| formula | symmetry | method | result |
|---|---|---|---|
| CuGaGeS4 | I-4 | r²SCAN | computed minimum direct band gap 1.92 eV |
| Na2GeTeO6 | P-31c | HSE06 | computed minimum direct band gap 4.94 eV; computed band gap with SOC 4.87 eV; computed minimum direct band gap with spin-orbit coupling 4.93 eV |
| monoclinic Bi5NaO18Ta4 | Cm | HSE06 | computed minimum direct band gap 4.33 eV |
| Ba3IrO6 | C2/m | HSE06 | computed minimum direct band gap 2.05 eV |
| Mg3SeS2 | C2/c | r2SCANh | computed minimum direct band gap 3.71 eV; density 3.24 g/cm^3; formation energy with respect to competing phases 15 meV/atom |
| tetragonal Ba3GeO5 | P4/ncc | HSE06 | computed minimum direct band gap 4.68 eV; computed band gap with SOC 4.66 eV |
| triclinic LaNaP4S6Se6Sn2 | P1 | HSE06 | computed minimum direct band gap 2.70 eV; computed band gap with SOC 2.56 eV |
| orthorhombic ordered Mg0.5Cd0.5Sb2 | F222 | HSE06 | computed minimum direct band gap 1.29 eV |
| InAl2F9 | P321 | r²SCAN | computed minimum direct band gap 6.50 eV |
| tetragonal GeHf3O8 | I-42m | HSE06 | computed minimum direct band gap 6.57 eV; computed band gap with SOC 6.37 eV |
| monoclinic C10H14Cl4N4Zn | C2/c | HSE06 | computed minimum direct band gap 4.10 eV; computed band gap with SOC 4.00 eV |
| monoclinic C10H8BrN | P21/c | HSE06 | computed minimum direct band gap 3.03 eV; computed band gap with SOC 3.03 eV |
| HfSnO4 | Cmmm | GW (G0W0@r2SCAN) | computed minimum direct band gap 4.65 eV; Z_VBM 0.77; QP renormalization factor Z_CBM 0.84; computed band gap with SOC 4.65 eV; computed minimum direct band gap with spin-orbit coupling 4.65 eV |
| triclinic C8H10Cu2I3NO2 | P-1 | HSE06 | computed minimum direct band gap 1.31 eV; computed band gap with SOC 1.17 eV; computed minimum direct band gap with spin-orbit coupling 1.24 eV |
| orthorhombic Br4CsPdRb | Pmmm | HSE06 | computed minimum direct band gap 2.72 eV; computed band gap with SOC 2.62 eV; computed minimum direct band gap with spin-orbit coupling 2.62 eV |
| CrTiF8 | P21 | r2SCAN+U+rVV10 | computed minimum direct band gap 1.38 eV |
| trigonal I6PaZr | P-31m | HSE06 | computed minimum direct band gap 1.25 eV |